Simulation summary

- Sn₃TeSe₅ [R3]: DFT (LDA) unit cell volume (hexagonal axes) 691.3 Å³, number of atoms in the cell 27
- ZrIr3Si2 [C2/m]: r2SCAN+rVV10 unit cell volume (36 atoms) 550.4 Å³